Calculated properties

Calculations on lithium metaarsenite (P2/c) with HSE06 yield a theoretical least direct gap of 5.34 eV.

With HSE06, we obtain for UON (R3̄m) a theoretical least direct gap of 1.85 eV.

With r²SCAN+U+rVV10, we obtain for manganese monochloride (R3̄m) a theoretical least direct gap of 2.23 eV.

With PBE0, we obtain for NaNbSi2O7·3H2O (P1) a theoretical least direct gap of 6.26 eV and a density of 2.87 g/cm³.

Calculations on Ce₂ThO₆ (Immm) with HSE06 yield a theoretical least direct gap of 3.55 eV.

With HSE06, we obtain for scandium(III) selenide (Immm) a theoretical least direct gap of 2.17 eV. When Sc2Se3 (Fddd) is measured, the band gap is 2.13 eV.

Calculations on CoTeO3 (Pnma) with r²SCAN+U+rVV10 yield a theoretical least direct gap of 2.83 eV.

Calculations on formic acid (CH2O2) (Pna21) with r²SCAN+rVV10 yield a theoretical least direct gap of 5.68 eV.